DFT results

When BaAuO2 in P63/mmc (+3.38% shear strain between [0001] and [11-20]) is calculated with r²SCAN, the lowest zone-center optical phonon frequency (negative if imaginary) is 25.17 cm⁻¹. When ZrSiO4 in Cmmm is calculated with PBEsol, the lowest zone-center optical phonon frequency (negative if imaginary) is 133.7 cm⁻¹, the ⟨ε$_∞$⟩ is 4.588 and the isotropically averaged refractive index n(λ → ∞) is 2.142. Experiment gives ZrSiO4 (phase not stated) an electronic permittivity of 3.8 (from refractive index squared) and a refractive index of 1.97 (at 589 nm). When ordered KSe$_{0.5}$S$_{0.5}$ in P6$_3$mc is calculated with r²SCAN, the lowest zone-center optical phonon frequency (negative if imaginary) is 46.26 cm⁻¹, the ⟨ε$_∞$⟩ is 3.373 and the isotropically averaged refractive index n(λ → ∞) is 1.837. When Cd$_3$Hg$_2$MgTe$_6$ in P3m1 is calculated with PET-OMAD-S (machine-learned potential), the lowest zone-center optical phonon frequency (negative if imaginary) is 14.10 cm⁻¹. We ran MACE-MPA-0 (machine-learned potential) on AuLuSi in P6$_3$mc and found that its lowest zone-center optical phonon frequency (negative if imaginary) is 66.97 cm⁻¹. When BeCd3Se2Te2 in Cmm2 is calculated with r²SCAN, the lowest zone-center optical phonon frequency (negative if imaginary) is 38.03 cm⁻¹, the average lattice thermal conductivity at room temperature is 4.201 W/mK and the direction-averaged lattice contribution to the thermal conductivity at room temperature with every element isotopically pure is 4.283 W/mK. We ran r²SCAN on NbO$_4$Sb in Cmc2$_1$ (-0.8% biaxial strain in the (001) plane) and found that its lowest zone-center optical phonon frequency (negative if imaginary) is 66.99 cm⁻¹. When N$_6$Nb$_4$TaTi in P$\bar{6}$m2 is calculated with PET-MAD-S 1.6 (machine-learned potential), the lowest zone-center optical phonon frequency (negative if imaginary) is 83.60 cm⁻¹.